First-principles data

compound & symmetry & functional & ΔHf [eV/atom] \\
\hline
GaNbTe3 & P-3 & r2SCAN+rVV10 & -0.5 \\